Computed values

[r2SCAN and r2SCAN+rVV10] selenium monosulfide (C2) (remark: signs depend on the cell's orientation): Pockels tensor component r43 = 0.59 pm/V, Pockels tensor component r32 = 0.51 pm/V
[r2SCAN and r2SCAN+rVV10] Nb3SBr7 (P3m1) (remark: signs depend on the cell's orientation): Pockels tensor component r33 = 25.1 pm/V, Pockels tensor component r51 = -3.34 pm/V, Pockels tensor component r13 = -2.26 pm/V, Pockels tensor component r22 = -0.15 pm/V
[r²SCAN] CuZn2AlSe4 (I-42m) (remark: signs depend on the cell's orientation): Pockels tensor component r41 = 1.76 pm/V, Pockels tensor component r63 = 1.47 pm/V
[r²SCAN] cesium heptafluoroxenate (P213) (remark: signs depend on the cell's orientation): Pockels tensor component r41 = -1.30 pm/V
[r²SCAN] InGa2N3 (Cmc21) (remark: signs depend on the cell's orientation): Pockels tensor component r33 = -1.29 pm/V, Pockels tensor component r13 = 0.90 pm/V, Pockels tensor component r23 = 0.56 pm/V, Pockels tensor component r51 = 0.53 pm/V, Pockels tensor component r42 = 0.20 pm/V
[r²SCAN] GaO (P41212) (remark: signs depend on the cell's orientation): Pockels tensor component r41 = -0.33 pm/V
[r2SCAN and r2SCAN+rVV10] selenium disulfide (C2) (remark: signs depend on the cell's orientation): Pockels tensor component r22 = 14.8 pm/V, Pockels tensor component r12 = -8.13 pm/V, Pockels tensor component r61 = -7.26 pm/V, Pockels tensor component r43 = 1.95 pm/V, Pockels tensor component r63 = 1.21 pm/V, Pockels tensor component r32 = 1.14 pm/V
[r²SCAN] CaB3O5(OH) (Pna21) (remark: signs depend on the cell's orientation): Pockels tensor component r23 = 1.39 pm/V, Pockels tensor component r42 = 1.05 pm/V, Pockels tensor component r51 = -0.62 pm/V, Pockels tensor component r13 = -0.41 pm/V, Pockels tensor component r33 = 0.17 pm/V
[r²SCAN] LaTiNbO6 (C2) (remark: signs depend on the cell's orientation): Pockels tensor component r12 = -1.09 pm/V, Pockels tensor component r52 = 0.88 pm/V, Pockels tensor component r43 = -0.72 pm/V, Pockels tensor component r41 = 0.71 pm/V, Pockels tensor component r22 = -0.55 pm/V, Pockels tensor component r63 = 0.26 pm/V
[r2SCAN and r2SCAN+rVV10] Cd3BeSe4 (P-43m) (remark: signs depend on the cell's orientation): Pockels tensor component r41 = -2.71 pm/V
[r²SCAN] Ba3ZnTiWO9 (P63mc) (remark: signs depend on the cell's orientation): Pockels tensor component r33 = 1.94 pm/V, Pockels tensor component r51 = -0.41 pm/V, Pockels tensor component r13 = -0.13 pm/V
[r²SCAN] BeSnAsP (Cc) (remark: signs depend on the cell's orientation): Pockels tensor component r23 = 1.35 pm/V, Pockels tensor component r13 = -1.25 pm/V, Pockels tensor component r42 = 0.83 pm/V, Pockels tensor component r51 = -0.78 pm/V, Pockels tensor component r53 = 0.18 pm/V, Pockels tensor component r11 = -0.10 pm/V
[r²SCAN] CdBeO2 (Pna21) (remark: signs depend on the cell's orientation): Pockels tensor component r33 = 2.18 pm/V, Pockels tensor component r13 = -2.09 pm/V, Pockels tensor component r51 = -1.88 pm/V, Pockels tensor component r23 = -0.96 pm/V, Pockels tensor component r42 = -0.72 pm/V
[r²SCAN] Ca3P4 (Fdd2) (remark: signs depend on the cell's orientation): Pockels tensor component r51 = -1.91 pm/V, Pockels tensor component r33 = -1.85 pm/V, Pockels tensor component r13 = -1.29 pm/V, Pockels tensor component r23 = 1.26 pm/V, Pockels tensor component r42 = 0.36 pm/V
[r²SCAN] MgInAlF6 (P312) (remark: signs depend on the cell's orientation): Pockels tensor component r22 = -0.70 pm/V, Pockels tensor component r41 = 0.06 pm/V
[r2SCAN and r2SCAN+rVV10] AgCu2TaSe4 (P-42m) (remark: signs depend on the cell's orientation): Pockels tensor component r41 = 0.41 pm/V, Pockels tensor component r63 = 0.38 pm/V
[r²SCAN] AgZn3InS5 (P1) (remark: signs depend on the cell's orientation): Pockels tensor component r51 = -0.20 pm/V, Pockels tensor component r42 = -0.20 pm/V, Pockels tensor component r22 = -0.18 pm/V, Pockels tensor component r23 = -0.18 pm/V, Pockels tensor component r32 = -0.16 pm/V, Pockels tensor component r33 = 0.14 pm/V
[r²SCAN] orthorhombic beryllium silicon nitride (Pna21) (remark: signs depend on the cell's orientation): Pockels tensor component r33 = 1.17 pm/V, Pockels tensor component r13 = -0.33 pm/V, Pockels tensor component r23 = -0.30 pm/V, Pockels tensor component r51 = -0.14 pm/V, Pockels tensor component r42 = -0.13 pm/V
[r²SCAN] ScIn(PO4)2 (I-4m2) (remark: signs depend on the cell's orientation): Pockels tensor component r51 = -1.89 pm/V, Pockels tensor component r13 = -1.19 pm/V
[r²SCAN] BiTa7O19 (P6322) (remark: signs depend on the cell's orientation): Pockels tensor component r41 = -1.12 pm/V
[r²SCAN] hemimorphite (Zn4Si2O7(OH)2·H2O) (remark: signs depend on the cell's orientation): Pockels tensor component r13 = -0.78 pm/V, Pockels tensor component r33 = -0.67 pm/V, Pockels tensor component r42 = 0.52 pm/V, Pockels tensor component r51 = -0.49 pm/V, Pockels tensor component r23 = 0.05 pm/V
[r²SCAN] Ca2ZnO3 (Cmc21) (remark: signs depend on the cell's orientation): Pockels tensor component r33 = -2.64 pm/V, Pockels tensor component r13 = -0.53 pm/V, Pockels tensor component r51 = -0.19 pm/V, Pockels tensor component r23 = -0.19 pm/V, Pockels tensor component r42 = -0.03 pm/V
[r²SCAN] cesium cadmium phosphate (P21) (remark: signs depend on the cell's orientation): Pockels tensor component r32 = 0.07 pm/V, Pockels tensor component r12 = -0.03 pm/V
[r²SCAN] SrZn2WN4 (I-42m) (remark: signs depend on the cell's orientation): Pockels tensor component r63 = 4.66 pm/V, Pockels tensor component r41 = 2.74 pm/V